Calculated properties

## ordered MgRh2Sn0.5Ge0.5 (P4/mmm)
DFT (r2SCAN) results
permittivity at 633 nm (ε1): 3.0
permittivity at 633 nm (ε2): 16

## InCuCoZr (F-43m)
DFT (r2SCAN) results
permittivity at 633 nm (ε1): 4.2
permittivity at 633 nm (ε2): 16

## PtZr2Ge (P21/m)
DFT (r2SCAN) results
permittivity at 633 nm (ε1): 2.2
permittivity at 633 nm (ε2): 15

## LaGa2 (P6/mmm)
DFT (r2SCAN) results
permittivity at 633 nm (ε1): 3.4
permittivity at 633 nm (ε2): 14

## SnLa2Ca (P4/mmm)
DFT (r2SCAN) results
permittivity at 633 nm (ε1): -2.7
permittivity at 633 nm (ε2): 15

## Sc3NiAg (Fmmm)
DFT (r2SCAN) results
permittivity at 633 nm (ε1): -4.1
permittivity at 633 nm (ε2): 12

## InCu2Yb2 (P4/mbm)
DFT (r2SCAN) results
permittivity at 633 nm (ε1): -9.3
permittivity at 633 nm (ε2): 15

## CoTi3N (Cmcm)
DFT (r2SCAN) results
permittivity at 633 nm (ε1): 3.7
permittivity at 633 nm (ε2): 21